| formula | symmetry | theory | result |
|---|---|---|---|
| Ba2CoCuO6 | P-3m1 | CHGNet 0.3.0 (machine-learned potential) | unit-cell volume (Z = 1) 140.2 Å³ |
| MgCo2O4 | Fd-3m | r²SCAN | unit cell volume (Z = 8) 527.5 Å³ |
| Mg2NiN2 | Fmmm | r²SCAN | unit cell volume 226.8 Å³; number of atoms in the cell 20; volume per atom 11.34 Å³ |
| La4N2O3 | P-6m2 | SevenNet-0 (machine-learned potential) | volume of the unit cell (9 atoms) 165.7 Å³ |